DFT results

* Mo5SiB2 (space group I4/mcm), (101) surface, ending in half a plane of Si over Mo: r2SCAN surface energy 3.20 J/m²
* O6 Ta1 V2 (space group P4$_{2}$/mnm), (001) face, VO$_{2}$ termination above TaO$_{2}$: r2SCAN surface energy 1.40 J/m²
* Ba1 Ge2 Ru2 (space group Fddd), (111) face, Ba termination above Ge: r2SCAN surface energy 1.08 J/m²
* UO3 (space group C2/c), (111) surface: r2SCAN surface energy 0.45 J/m²
* Rh2 Sn7 Sr3 (space group Cmmm), (021) face: r2SCAN surface energy 0.72 J/m²
* AgCu3O2 (space group I4132), (111) surface: r2SCAN+U surface energy 0.71 J/m²
* lanthanum arsenate (space group I4$_{1}$/a), (112) face, O termination above O, O and O: r2SCAN surface energy 0.89 J/m²
* Ag1 Cu1 La2 (space group Pmc2$_{1}$), (110) face, thickness t = 11.0 Å: WC (remark: doubtful: it includes the strain energy of another functional's geometry) surface energy 1.29 J/m²
* Ba5 Bi2 O2 (space group C2/m), (010) face, thickness t = 11.1 Å: PBEsol surface energy 0.43 J/m²
* In1 Li1 Se6 Sn2 (space group Cc), (11-1) face: r2SCAN surface energy 0.19 J/m²
* Mg29Ga2Te32 (space group P-42m), (110) surface: r2SCAN+rVV10 surface energy 0.48 J/m²
* Bi1 Ge1 Pd1 (space group C2/m), (100) face, thickness t = 17.5 Å: LDA (remark: doubtful: it includes the strain energy of another functional's geometry) surface energy 0.73 J/m²
* Sn3 Yb1 (space group Pm-3m), (111) face, Sn3 Yb1 termination above Sn3 Yb1: r2SCAN surface energy 0.53 J/m²
* Fe3 Mn1 V4 (space group Im-3m), (110) face: r2SCAN surface energy 2.36 J/m²
* Co1 Cu2 Ni3 (space group P3m1), (11-20) face, thickness t = 4.9 Å: r2SCAN+rVV10 (remark: doubtful: it includes the strain energy of another functional's geometry) surface energy 2.61 J/m²
* Cu1 Ga3 Zr2 (space group Cm), (001) face: r2SCAN surface energy 1.65 J/m²
* Sb1 Sc3 Te2 (space group Immm), (103) face: r2SCAN+rVV10 surface energy 0.59 J/m²
* N3 V32 (space group P2/m), (201) face: r2SCAN surface energy 2.92 J/m²
* V3Re3OsGe (space group R-3m), (01-12) surface: r2SCAN surface energy 3.03 J/m²
* As1 P1 Sr2 Zn1 (space group Cmc2$_{1}$), (110) face, thickness t = 12.2 Å: optB88-vdW (remark: doubtful: it includes the strain energy of another functional's geometry) surface energy 1.01 J/m²
* Ge3 La1 Os1 (space group I4mm), (101) face: r2SCAN+rVV10 surface energy 1.51 J/m²
* antifluorite rubidium oxide, (111) face, Rb termination above O: r2SCAN+rVV10 (remark: The ionisation energy lies outside the usual range, so it may be wrong) surface energy 0.28 J/m²
* Cu3 Ge1 Pd4 (space group I4/mmm), (114) face: r2SCAN surface energy 1.46 J/m²
* La2 O1 Sn1 (space group Cmcm), (131) face: r2SCAN surface energy 0.80 J/m²
* Co1 Ge1 Zr2 (space group P2$_{1}$/m), (001) face, thickness t = 20.6 Å: PBEsol surface energy 1.88 J/m²
* Ir4 Ru1 (space group R-3m), (10-11) face, thickness t = 9.3 Å: HSE06 (remark: doubtful: it includes the strain energy of another functional's geometry) surface energy 3.31 J/m²
* Co1 Fe2 Pt1 (space group I-4m2), (100) face, thickness t = 7.2 Å: SevenNet-l3i5 (machine-learned potential) surface energy 2.35 J/m²
* Br4 Rb6 S1 (space group R-3c), (21-31) face: r2SCAN+rVV10 surface energy 0.22 J/m²
* ZrTaW2C4 (space group P21/m), (010) surface, 4.7 Å film: HSE06 (remark: doubtful: it includes the strain energy of another functional's geometry) surface energy 3.28 J/m²
* KThPt4 (space group F-43m), (111) surface: r2SCAN surface energy 1.02 J/m²
* Mn1 S4 Zn3 (space group I-42m), (001) face: r2SCAN surface energy 0.75 J/m²
* Ca1 Cu10 Zn2 (space group Fmmm), (001) face: r2SCAN surface energy 1.46 J/m²